First-principles data

- Rb3HgMn2Br9 in P-3m1: r2SCAN+U+rVV10 E<sub>hull</sub> 38 meV/atom, ρ 4.54 g/cm3, formation enthalpy with spin-orbit coupling -1.399 eV atom⁻¹
- rhombohedral UBrClF in R3m: r2SCAN+rVV10 E<sub>hull</sub> 19 meV/atom, E<sub>coh</sub> 5.12 eV atom⁻¹, ρ 6.23 g/cm3, formation enthalpy with spin-orbit coupling -2.652 eV atom⁻¹
- triclinic C<sub>6</sub>H<sub>8</sub>O<sub>4</sub> in P1: r2SCAN+rVV10 E<sub>hull</sub> 238 meV/atom, E<sub>coh</sub> 4.71 eV atom⁻¹, ρ 1.56 g/cm3
- trigonal CaYPuO<sub>6</sub> in P-31c: r2SCAN+U E<sub>hull</sub> 111 meV/atom, ρ 5.85 g/cm3
- monoclinic K<sub>2</sub>MoH<sub>7</sub> in C2/c: DFT (r2SCAN) E<sub>hull</sub> 4 meV/atom, E<sub>coh</sub> 2.57 eV atom⁻¹, ρ 2.74 g/cm3
- K(H3PO4)(H2PO4) in P21/c: DFT (r2SCAN) E<sub>hull</sub> 0.0 meV/atom, E<sub>coh</sub> 4.42 eV atom⁻¹, ρ 2.13 g/cm3
- orthorhombic BaSrNp<sub>2</sub>O<sub>6</sub> in Cmmm: DFT (r2SCAN) E<sub>hull</sub> 49 meV/atom, E<sub>coh</sub> 6.34 eV atom⁻¹, ρ 7.93 g/cm3, formation enthalpy with spin-orbit coupling -3.386 eV atom⁻¹
- cubic MgNbFeIr in F-43m: DFT (r2SCAN) E<sub>hull</sub> 111 meV/atom, E<sub>coh</sub> 5.23 eV atom⁻¹, ρ 10.05 g/cm3, formation enthalpy with spin-orbit coupling -0.246 eV atom⁻¹
- orthorhombic BaSrMnSe<sub>3</sub> in Cmcm: r2SCAN+rVV10 E<sub>hull</sub> 41 meV/atom, E<sub>coh</sub> 4.50 eV atom⁻¹, ρ 4.83 g/cm3
- cubic RbNa<sub>3</sub>Pa<sub>4</sub>S<sub>12</sub> in Im-3: r2SCAN+rVV10 E<sub>hull</sub> 44 meV/atom, E<sub>coh</sub> 5.13 eV atom⁻¹, ρ 4.72 g/cm3, formation enthalpy with spin-orbit coupling -1.716 eV atom⁻¹
- monoclinic Na<sub>4</sub>Fe<sub>2</sub>O<sub>5</sub> in P2<sub>1</sub>/c: r2SCAN+U E<sub>hull</sub> 9 meV/atom, ρ 3.20 g/cm3
- triclinic C<sub>22</sub>H<sub>20</sub>Ag<sub>2</sub>F<sub>6</sub>N<sub>4</sub>O<sub>6</sub>S<sub>2</sub> in P-1: r2SCAN+rVV10 E<sub>hull</sub> 322 meV/atom, E<sub>coh</sub> 4.76 eV atom⁻¹, ρ 2.20 g/cm3